Computed values

Calculations on InHgSeCl (space group No. 156) with r2SCAN+rVV10 yield a unit-cell volume of 126.2 Å³ and a number of formula units Z of 1.